Al2P2SeS5 (Cm)
functional: HSE06+D3(BJ)
unit-cell volume: 434.5 Å³
number of formula units Z: 2